DFT results

amorphous Si75Al13Y12 oxynitride with 37% N was studied in r²SCAN+rVV10 (remark: a learned potential made the glass), where its density equals 3.127 g/cm3, its E equals 138.920 GPa, its average coordination number of the cations equals 4.289, its average bond length equals 1.818 angstrom and its formation energy per atom equals -2.327 eV per atom.
LiCaPr5C2Br10 in No. 8 was studied in r2SCAN meta-GGA, where its density equals 4.68 g/cm3 and its ΔE vs. competing phases equals 79 meV/atom.